Simulation summary

Tl3HgSe2 (No. 12) was studied in r²SCAN+rVV10, where its centre of gravity of the occupied Se 4p states with respect to the Fermi energy equals -2.62 eV.
Within r²SCAN+U, Rb4YNp3O12 (I4/mmm) is found to have a V/N of 16.0 Å3/atom.
Within r2SCAN meta-GGA, LaPdZn2Al (No. 44) is found to have a V/N of 19.7 Å3/atom.
Within HSE06+SOC, cubic antiperovskite K3AuO is found to have an electrical conductivity per relaxation time σ/τ of the undoped material at 900 K of 0.0058 ×10¹⁸ per Ω m s.